Computed values

orthorhombic Mn3Fe9O16 [Pmm2, orthorhombic] / PBE+U / cell volume V (28 atoms) 322.3 Å³
CsCl-type VRu / r²SCAN / cell volume 26.62 Å³ / number of atoms in the cell 2